First-principles data

We ran r2SCAN on the Ba-Mg-Sn compound BaMgSn6 (No. 123) and found that its permittivity at 633 nm (ε1) is -3.3 and its permittivity at 633 nm (ε2) is 20.
We ran r2SCAN+rVV10 on the Mg-In-Bi compound MgInBi (No. 216) and found that its permittivity at 633 nm (ε1) is -24 and its permittivity at 633 nm (ε2) is 18.
When Ba2PdZn5 (Cmcm) is calculated with r2SCAN, the permittivity at 633 nm (ε1) is -10 and the permittivity at 633 nm (ε2) is 17.
We ran r2SCAN+rVV10 on Ba2BiSb2 (barium bismuth antimonide) (No. 127) and found that its permittivity at 633 nm (ε1) is 4.1 and its permittivity at 633 nm (ε2) is 15.